Calculated properties

Within r2SCAN, intermetallic HfRh2Cu (P4/mmm, #123) is found to have a hull distance of 0.0 meV atom⁻¹, an E_coh of 5.98 eV/atom, a total density of states (TDOS) at EF of 0.79 per eV per atom, a bare Sommerfeld coefficient of 7.48 mJ/(mol K²), a volumetric mass density of 12.75 g/cm^3 and a ΔHf (incl. SOC) of -0.693 eV/atom.

rock-salt LaO was studied in r2SCAN, where its hull distance equals 13 meV atom⁻¹, its E_coh equals 6.44 eV/atom, its total density of states (TDOS) at EF equals 0.52 per eV per atom, its bare Sommerfeld coefficient equals 2.46 mJ/(mol K²) and its volumetric mass density equals 7.54 g/cm^3.

Within r2SCAN, Li3Cu2PtO6 (C2/m) is found to have a hull distance of 42 meV atom⁻¹, an E_coh of 4.20 eV/atom, a total density of states (TDOS) at EF of 0.35 per eV per atom, a bare Sommerfeld coefficient of 9.8 mJ/(mol K²), a volumetric mass density of 6.65 g/cm^3 and a ΔHf (incl. SOC) of -1.268 eV/atom.

Sc5CCl8 (C2/m, #12) was studied in r2SCAN, where its hull distance equals 5 meV atom⁻¹, its E_coh equals 4.85 eV/atom, its total density of states (TDOS) at EF equals 0.31 per eV per atom, its bare Sommerfeld coefficient equals 10.1 mJ/(mol K²) and its volumetric mass density equals 2.94 g/cm^3.

Within r2SCAN, BaMgNiGa2 (P4/mmm) is found to have a hull distance of 128 meV atom⁻¹, an E_coh of 3.12 eV/atom, a total density of states (TDOS) at EF of 0.35 per eV per atom, a bare Sommerfeld coefficient of 4.20 mJ/(mol K²) and a volumetric mass density of 5.47 g/cm^3.

the silver manganese telluride AgMn2Te4 (Fd-3m, #227) was studied in r2SCAN+rVV10, where its hull distance equals 15 meV atom⁻¹, its E_coh equals 3.22 eV/atom, its total density of states (TDOS) at EF equals 0.43 per eV per atom, its bare Sommerfeld coefficient equals 7.00 mJ/(mol K²), its volumetric mass density equals 6.33 g/cm^3 and its ΔHf (incl. SOC) equals -0.346 eV/atom.

Mg4CuAg2 (R-3m) was studied in r2SCAN, where its hull distance equals 73 meV atom⁻¹, its E_coh equals 2.44 eV/atom, its total density of states (TDOS) at EF equals 0.29 per eV per atom, its bare Sommerfeld coefficient equals 4.76 mJ/(mol K²) and its volumetric mass density equals 4.71 g/cm^3.

Within r2SCAN, the tantalum cobalt boride TaCo2B2 (I4/mmm, #139) is found to have a hull distance of 4 meV atom⁻¹, an E_coh of 6.46 eV/atom, a total density of states (TDOS) at EF of 0.49 per eV per atom, a bare Sommerfeld coefficient of 5.75 mJ/(mol K²), a volumetric mass density of 11.23 g/cm^3 and a ΔHf (incl. SOC) of -0.499 eV/atom.

Within r2SCAN, intermetallic Hf2Nb2Al3 (P6/mmm, #191) is found to have a hull distance of 0.0 meV atom⁻¹, an E_coh of 5.66 eV/atom, a total density of states (TDOS) at EF of 0.44 per eV per atom, a bare Sommerfeld coefficient of 7.21 mJ/(mol K²), a volumetric mass density of 8.32 g/cm^3 and a ΔHf (incl. SOC) of -0.464 eV/atom.

Within r2SCAN, YPd2Ga2 (P4/nmm) is found to have a hull distance of 19 meV atom⁻¹, an E_coh of 4.44 eV/atom, a total density of states (TDOS) at EF of 0.62 per eV per atom, a bare Sommerfeld coefficient of 7.30 mJ/(mol K²) and a volumetric mass density of 7.99 g/cm^3.

Within r2SCAN, the silver ruthenium tantalum oxide AgRuTaO6 (P312, #149) is found to have a hull distance of 74 meV atom⁻¹, an E_coh of 5.38 eV/atom, a total density of states (TDOS) at EF of 0.19 per eV per atom, a bare Sommerfeld coefficient of 4.05 mJ/(mol K²), a volumetric mass density of 7.33 g/cm^3 and a ΔHf (incl. SOC) of -1.580 eV/atom.

Within r2SCAN, the magnesium manganese iron phosphide MgMn3Fe3P4 (P-6m2, #187) is found to have a hull distance of 65 meV atom⁻¹, an E_coh of 4.05 eV/atom, a total density of states (TDOS) at EF of 0.29 per eV per atom, a bare Sommerfeld coefficient of 7.5 mJ/(mol K²) and a volumetric mass density of 5.94 g/cm^3.

Within r2SCAN, intermetallic Sr2ScRh4Sn3 (P-4m2, #115) is found to have a hull distance of 47 meV atom⁻¹, an E_coh of 4.66 eV/atom, a total density of states (TDOS) at EF of 0.46 per eV per atom, a bare Sommerfeld coefficient of 10.8 mJ/(mol K²), a volumetric mass density of 7.43 g/cm^3 and a ΔHf (incl. SOC) of -0.744 eV/atom.

the strontium palladium gallium arsenide SrPd2GaAs (P4/nmm, #129) was studied in r2SCAN, where its hull distance equals 97 meV atom⁻¹, its E_coh equals 3.95 eV/atom, its total density of states (TDOS) at EF equals 0.63 per eV per atom, its bare Sommerfeld coefficient equals 7.50 mJ/(mol K²) and its volumetric mass density equals 7.48 g/cm^3.

the lithium niobium oxide Li4NbO4 (I4/m, #87) was studied in r2SCAN, where its hull distance equals 106 meV atom⁻¹, its E_coh equals 4.99 eV/atom, its total density of states (TDOS) at EF equals 0.03 per eV per atom, its bare Sommerfeld coefficient equals 0.63 mJ/(mol K²) and its volumetric mass density equals 3.22 g/cm^3.

intermetallic Sc2TiPt3 (Immm, #71) was studied in r2SCAN, where its hull distance equals 0.0 meV atom⁻¹, its E_coh equals 6.19 eV/atom, its total density of states (TDOS) at EF equals 0.46 per eV per atom, its bare Sommerfeld coefficient equals 6.48 mJ/(mol K²), its volumetric mass density equals 11.4 g/cm^3 and its ΔHf (incl. SOC) equals -1.213 eV/atom.